orthorhombic Au5Ag3 in Cmmm, #65, gap: HSE06 by r²SCAN, with independent particles => thickness for an optical density of 3 at 193 nm 91 nm, film's refractive index n at 193 nm 1.37, film's extinction coefficient k at 193 nm 1.20